Computed values

compound  space group  case  functional  remark  result
trigonal MgCl₂(0001)/monoclinic ZnSiO₃(110) stack  -  -  r2SCAN+rVV10 with HSE06 band edges  -  ΔEv (MgCl₂ relative to ZnSiO₃) -0.0262 eV; ΔEc (MgCl₂ relative to ZnSiO₃) 1.43 eV
Sc₅Ge₃  #193  +3% (0001) biaxial strain  r2SCAN  doubtful: the average over energy may be far from the value at the Fermi level itself, and can even change the other way  electronic DOS in a window of about ±0.4 eV centered on the Fermi energy 0.650 states/eV per atom
LiAgPb₂Cl₆  #146  -  SCAN  doubtful  harmonic mean of the directional hole effective masses 6.032 mₑ
Ba₂MgAg₄Sn₃  #115  -  r2SCAN  -  density of states at the Fermi level with spin-orbit coupling 0.40 per eV per atom
Rh₂Cu₃Zn₃  #47  -  r2SCAN  -  a-axis plasma energy 5.4 eV; plasma frequency along the b axis 5.0 eV; c-axis plasma frequency 5.5 eV
BaFe₂(PO₄)₂  #152  -  r2SCAN+U  -  energy above the hull (EAH) 30 meV/atom; crystallographic density Dx 3.67 g cm⁻³
ordered Hf₀.₂₅Ti₀.₇₅O₂  #2  -  r2SCAN  -  effective mass mn* for electrons 32° away from the a axis 4.7 mₑ; me* at 32° from the (010) plane normal 11 mₑ; conduction-band effective mass at 8° from the c axis 19 mₑ
C11b MoGe₂  -  -  r2SCAN  -  net spin moment 0.0 μB/atom
Sc₃RhPdPtGa₃  #174  -  r2SCAN  -  computed band-gap energy (incl. SOC) 0.00 eV
AgInGeS4  I-4  -  r2SCAN  -  electron density-of-states effective mass 0.25 mₑ; effective density of states at the conduction band edge at room temperature 3.2e+18 cm⁻³; energy separation to the next conduction band 1.29 eV; effective mass of a hole (m*h) 1.9 mₑ; hole density-of-states effective mass 5.1 mₑ; effective DOS Nv (T = 300 K) 2.9e+20 cm⁻³
Ti₇S₁₂  #2  -  r2SCAN  -  bulk modulus B 63 GPa
ZnSO4·H2O  C2/c  -  r2SCAN  -  mean atoms-in-molecules (AIM) charge on Zn 1.48 e; mean atoms-in-molecules (AIM) charge on H 0.66 e; mean atoms-in-molecules (AIM) charge on S 4.10 e; mean atoms-in-molecules (AIM) charge on O -1.38 e